* AgCu₃Nb₆ in Amm2, -2.25% biaxial strain in the (010) plane, other dimensions held: PET-OMat-S (machine-learned potential) strain energy 19.95 meV/atom, direction-averaged in-plane stress σ_ip (positive for tension) -9.060 GPa
* junction between Al₀.₂₅Ga₀.₇₅As₀.₅₆₂₅P₀.₁₈₇₅Sb₀.₂₅ and Ge, (110) orientation, at the in-plane lattice constant of Ge: HSE06 with spin–orbit coupling ΔE_v (Al₀.₂₅Ga₀.₇₅As₀.₅₆₂₅P₀.₁₈₇₅Sb₀.₂₅ relative to Ge) -0.419 eV, calculated bandgap of Al₀.₂₅Ga₀.₇₅As₀.₅₆₂₅P₀.₁₈₇₅Sb₀.₂₅ 1.379 eV, calculated bandgap of Ge 0.716 eV
* La₂MgSi₃Zn₄ in P4̄m2: r2SCAN meta-GGA shear modulus μ 52.3 GPa, tensile modulus 129 GPa, Poisson ratio 0.23, calculated density 5.60 g cm⁻³, inverse volume compressibility 81.1 GPa, universal anisotropy 0.23
* Cl₂NbS₂ in C2/m, at 600 K: r2SCAN+rVV10 frequency below which phonons contribute 50% of κ_L 50 cm⁻¹, frequency below which phonons contribute 90% of κ_L 114 cm⁻¹
* C9H11NO5S in P21: r2SCAN+rVV10 effective hole mass m_h along the reciprocal axis a* 11 m₀, hole effective mass along [001] 30 m₀, hole mass along the b-axis 33 m₀
* B₄Ir₄Sr in P4₂/n: r2SCAN meta-GGA formation energy -0.53 eV atom⁻¹
* ordered Al₀.₅Ga₀.₅Te in Cm: rVV10 V/N 31.9 Å^3/atom
* Be₂Mg₃Se₃Te₂ in R3m, at 4 GPa: r2SCAN meta-GGA electronic density of states near the Fermi level (within about 0.2 eV) 0.035 states/eV per atom
* CdZn2Cl6 in C2/c: r2SCAN+rVV10 energy above hull (E_hull) 42 meV/atom, cohesive energy per atom 2.78 eV atom⁻¹, calculated density 3.22 g cm⁻³
* Rb2SrZn2S4 in C2/m: DFT (PBEsol) low-frequency dielectric constant 9.8
* Nb₄Si₅V₂ in Ibam, (010) slab, top layer half a plane of Si, then NbSi: r2SCAN meta-GGA isotropic part of the surface stress tensor (positive for tension) 5.1 N/m
* Ga₅Nd₃O₁₂ garnet: r2SCAN shifted to the HSE06 gap photon energy hν at the 10 per micron onset of direct absorption 6.18 eV, α_direct at λ = 589 nm 0.00 per μm, theoretical maximum power conversion efficiency of a 0.5 μm thick solar cell from direct absorption 0.0 %
* ordered Sn₀.₂Ge₀.₈Te₀.₈Se₀.₂ in R3m: r2SCAN+rVV10 and r2SCAN maximum thickness-shear-mode (TSM) coupling coefficient k² 26.1 %, maximum e_31,f of a clamped film 3.17 C/m2, energy-harvesting figure of merit FOM_max 8.7 GPa
* Ba₂InLiTe₃ in Cmce: r2SCAN meta-GGA calculated density 4.97 g cm⁻³, E_compound − E_competing phases 108 meV/atom, cohesive energy per atom 3.55 eV atom⁻¹
* CCr₆Ga₂GeN₂ in Cmcm: r2SCAN meta-GGA B_0 148 GPa
* Hf6In2N in P-3m1: r2SCAN meta-GGA ⟨q_Bader⟩(Hf) 0.75 e, ⟨q_Bader⟩(In) -1.25 e, ⟨q_Bader⟩(N) -2.01 e
* PuRb₃S₈Y₃ in R3̄m: r2SCAN+rVV10 energy above hull (E_hull) 16 meV/atom, cohesive energy per atom 5.02 eV atom⁻¹, calculated density 3.95 g cm⁻³, spin-orbit-corrected formation energy per atom -2.102 eV atom⁻¹
* Sc₀.₇₅Dy₀.₂₅AlO₃ in Pnma, substitutionally disordered alloy: HSE06 hybrid DFT (remark: 4f levels left out) calculated band gap 6.56 eV
* zinc-blende gallium arsenide in F4̄3m, +1.2% uniaxial strain along [111]: N12-SX calculated minimum direct band gap 1.275 eV, strain energy 2.570 meV/atom, axial stress under uniaxial loading (tensile positive) 1.695 GPa; vs measured: unstrained GaAs (F-43m): band gap 1.4 eV (300 K)
* HfMo₃Nb₂ in Amm2, on the lattice of TiNb2Mo3: WC calculated band gap 0.00 eV
* U2ZrSe6 in C2/m: r2SCAN+rVV10 energy above hull (E_hull) 58 meV/atom, cohesive energy per atom 5.28 eV atom⁻¹, calculated density 6.60 g cm⁻³
* Ca₃In₂O₁₈Se₆ in R3̄c: r2SCAN meta-GGA electron effective mass in the ab plane 1.2 m₀, c-axis electron effective mass 2.2 m₀
* HO₇P₂V in P2₁: r2SCAN+U calculated band gap 1.55 eV
* Ag₂Au₈Rh in C2/m: r2SCAN meta-GGA Rh 4d PDOS per atom integrated over occupied states 8.6, band center ε_4d − E_F of occupied Rh states -1.42 eV, Ag 4d PDOS per atom integrated over occupied states 9.8, band center ε_4d − E_F of occupied Ag states -4.54 eV, Au 5d PDOS per atom integrated over occupied states 9.8, band center ε_5d − E_F of occupied Au states -4.27 eV